First-principles data

| formula | space group | method | shear modulus [GPa] | Young's modulus [GPa] | Poisson ratio | density [g/cm³] | hydrostatic bulk modulus [GPa] | universal anisotropy index |
|---|---|---|---|---|---|---|---|---|
| PtIr$_{2}$Rh | P4mm | r2SCAN meta-GGA | 170 | 434 | 0.28 | 19.7 | 322 | 0.14 |
| In$_{2}$SrBa | P4/mmm | r2SCAN meta-GGA | 17.7 | 43.9 | 0.24 | 5.24 | 28.1 | 1.4 |